Calculated properties

Compound; Symmetry; Case; Functional; Result; expt.
rock-salt BaS; Fm-3m; pressure: 4 GPa; rSCAN; calculated band gap E_g 2.36 eV; BaS (Fm-3m) at ambient pressure: band gap = 4.0 eV
CuORb; Cmcm; -; DFT-HSE06; formation energy per atom -0.98 eV atom⁻¹; -
B2Ca5MgN6; Cmmm; -; DFT-r2SCAN; calculated minimum direct band gap 1.30 eV; -
half-Heusler YNiBi; F-43m; -; PET-OMAD-S (machine-learned potential); "polycrystalline longitudinal sound velocity 4.179 km/s; polycrystalline shear wave velocity 2.424 km/s; Debye characteristic temperature from elastic data 286.9 K"; -
CCd2La3; P4132; -; DFT-r2SCAN; "mass per unit volume 6.98 g/cm^3; decomposition energy (negative if stable) 93 meV atom⁻¹; cohesive energy E_c 3.84 eV atom⁻¹; D(E_F) 0.70 per eV per atom"; -
IrLiO8S2; C2/m; -; DFT-r2SCAN; "ion-clamped dielectric constant 3.30; lowest optical phonon frequency ω_opt(Γ) 110 cm⁻¹; highest zone-centre phonon wavenumber with the longitudinal-optical (LO) correction 1333 cm⁻¹; frequency of the softest polar mode 132 cm⁻¹; zero-frequency birefringence 0.97"; -
AsLi3; Fm-3m; -; PBE0; calculated direct gap E_g,dir 4.053 eV; -
AsGeNaTe3; P3m1; -; DFT-r2SCAN; ion-clamped dielectric constant 25.15; -
ordered Mg0.75Hg0.25Se; P-43m; -; DFT-PBEsol; static k value 9.8; -
spinel CdIn2O4; Fd-3m; -; SCAN; calculated direct gap E_g,dir 1.349 eV; -
Li2Zn5; P6/mmm; -; r2SCAN+rVV10; "current spin polarisation (positive for majority spin) 0.0 %; rms electron velocity at the Fermi level 10.55 10⁵ m/s; minimum plasma frequency over all directions 6.61 eV; product of bulk resistivity and electron mean free path 12.3 10⁻¹⁶ Ω m²; minimum ρλ over the transport axes 12.2 10⁻¹⁶ Ω m²; worst-axis ρλ product 12.4 10⁻¹⁶ Ω m²"; -
CuMnO6W; P-421m; -; DFT-r2SCAN; calculated minimum direct band gap 0.46 eV; -